| crystal | symmetry | functional | result |
|---|---|---|---|
| Al2InB3N6 | P31m, no. 157 | PET-MAD-S 1.6 (machine-learned potential) | cell volume (Z = 1) 106.8 Å³ |
| Rb2SnBrClI4 | I4mm, no. 107 | r2SCAN | cell volume 729.7 Å³; number of atoms in the cell 18 |